Calculated properties

SmCr₄Al₈ in I4/mmm by r2SCAN+rVV10 -> unit-cell volume (26 atoms) 423.5 Å³
ZrTiC₂ in R3̄m by GGA-PBEsol -> cell volume V (hexagonal axes, 12 atoms) 135.9 Å³, volume per atom 11.32 Å³
C₂₆H₂₂Br₂N₂O₂ in P1̄ by r2SCAN+rVV10 -> cell volume 533.5 Å³, number of formula units Z 1
Hf₂N₂Te in P3̄m1 by r²SCAN -> unit-cell volume (5 atoms) 81.75 Å³
roquesite (copper indium disulfide) by r²SCAN -> cell volume 339.4 Å³, number of formula units Z 4
copper in Fm3̄m by GGA-PBEsol -> cell volume 45.74 Å³, number of atoms in the cell 4
C₁₆H₁₀CuN₁₂ in P1̄ by r2SCAN+rVV10 -> unit cell volume 815.1 Å³, number of atoms in the cell 78
Pd3In2As in Cmcm by r²SCAN -> cell volume (24 atoms) 451.9 Å³
CdGa₄Bi₄Se in R3m by r²SCAN -> conventional cell volume (hexagonal axes) 943.7 Å³, number of formula units Z 3
SrNdCuS3 in Pnma by r²SCAN -> unit-cell volume 524.2 Å³, number of formula units Z 4
m-zirconium(IV) oxide by GGA-PBE -> conventional cell volume 144.4 Å³, number of formula units Z 4
Nb₂Sb₃S₄ in P2₁/m by r2SCAN+D4 -> volume of the conventional unit cell (72 atoms) 1667 Å³
Cu₂₁Si₂Ge in Immm by r²SCAN -> cell volume 558.0 Å³, number of formula units Z 2
V₂Ti₂CN in Pm by MACE-MPA-0 (machine-learned potential) -> volume of the conventional unit cell (Z = 1) 70.73 Å³
SiGe in P-6m2 by GFN1-xTB (tight binding) -> volume of the conventional unit cell (8 atoms) 185.4 Å³
BaMgGaSn2 in I-4m2 by MS2 -> unit cell volume (Z = 2) 282.5 Å³
Mo6PtGa in Pm-3 by r²SCAN -> volume of the unit cell 122.7 Å³, number of atoms in the cell 8, volume per atom 15.33 Å³
ScGaO₃ in C2/m by r²SCAN -> volume of the conventional unit cell (Z = 4) 235.6 Å³
Pb₃S₂Te in P3̄m1 by PET-MAD-S 1.6 (machine-learned potential) -> unit cell volume (Z = 1) 176.3 Å³
SmSI-type hafnium chloronitride by PBE+D3(BJ) -> unit cell volume (hexagonal axes) 303.2 Å³, number of formula units Z 6
bayerite H₃AlO₃ by MACE-MPA-0+D3(BJ) (machine-learned potential) -> cell volume V (28 atoms) 204.2 Å³
Pt₂CuAl in Pmmm by LDA -> conventional cell volume 53.51 Å³, number of formula units Z 1
SnHfSiO₆ in P2 by GGA-PBEsol -> conventional cell volume (Z = 1) 179.0 Å³
Zr2CoSb in P21/m by r²SCAN -> unit cell volume 158.3 Å³, number of formula units Z 2